Simulation summary

orthorhombic WP2(010)/cubic YSb(100) by r2SCAN+rVV10 -> work of separation per unit area 0.93 J/m², shortest interatomic distance across the interface 2.49 Å, ΔΦ (film relative to the substrate) 0.97 eV
cubic CeO2(111)/trigonal ZrS2(0001) by r2SCAN+rVV10 -> work of separation per unit area 0.409 J/m², shortest interatomic distance across the interface 3.32 Å, interfacial dipole 0.354 eV
cubic Mo3Ge(100)/monoclinic BiVO4(010) by r2SCAN+rVV10 (remark: this method failed a lab check: work of separation) -> work of separation per unit area 1.93 J/m²
monoclinic Ga2O3(100)/orthorhombic Rh2S3(100) by r2SCAN+rVV10 -> work of separation per unit area 0.683 J/m², shortest interatomic distance across the interface 2.38 Å, interfacial dipole -0.526 eV
tetragonal HfO2(001)/tetragonal AgTaF6(001) by r2SCAN+rVV10 -> work of separation per unit area 0.80 J/m², shortest interatomic distance across the interface 2.21 Å, interfacial dipole 0.93 eV
cubic K3OI(100)/tetragonal ZnGa2S4(100) by r2SCAN+rVV10 -> work of separation per unit area 0.89 J/m², shortest interatomic distance across the interface 1.62 Å, interfacial dipole -2.72 eV
Cmc21 Mg2PN3(100) on Fm-3m PbS(110) by r2SCAN+rVV10 -> work of separation per unit area 0.789 J/m², shortest interatomic distance across the interface 2.33 Å, interfacial dipole -0.896 eV
P63/mmc ScAl3C3(0001) on P42/mnm TiO2(110) by r2SCAN+rVV10 -> work of separation per unit area 1.84 J/m², shortest interatomic distance across the interface 2.26 Å
Cu(111) coating on valentinite-type Sb2O3(100) by r2SCAN+rVV10 (remark: this method failed a lab check: a work of adhesion's change between two substrates) -> interface separation energy 0.51 J/m², interfacial work of adhesion (bounded above by 2γ of the metal) 0.51 J/m², Young contact angle θY 137 deg
cubic KMgF3(100)/cubic GaSb(100) by r2SCAN+rVV10 -> work of separation per unit area 0.30 J/m², shortest interatomic distance across the interface 2.15 Å, interfacial dipole -0.91 eV
Pnma CaH2(100) on I-42d CdSnP2(110) by r2SCAN+rVV10 -> work of separation per unit area 1.02 J/m², shortest interatomic distance across the interface 1.44 Å, interfacial dipole -1.15 eV
tetragonal ScVO4(101)/cubic AlAs(110) by r2SCAN+rVV10 -> work of separation per unit area 0.741 J/m², shortest interatomic distance across the interface 1.85 Å, interfacial dipole -1.26 eV
cubic Ge(100)/tetragonal Si3Ge(110) [diamond structure (100)], lattice match 2 by r2SCAN+rVV10 -> work of separation per unit interface area 2.77 J/m², shortest interatomic distance across the interface 2.38 Å
I4/mmm TiAl3(112) on R-3m Sb2Te2Se(0001) by r2SCAN+rVV10 (remark: this method failed a lab check: work of separation) -> work of separation per unit area 0.755 J/m²
R3m ZrCl2(0001) on Fd-3m ZnCr2O4(111) by r2SCAN+rVV10 -> work of separation per unit area 0.18 J/m², shortest interatomic distance across the interface 2.86 Å, interfacial dipole -0.28 eV
cubic CdTe(111)B/SnSe(100) [Pnma] by r2SCAN+rVV10 -> work of separation per unit area 0.474 J/m², shortest interatomic distance across the interface 2.75 Å, interfacial dipole 0.617 eV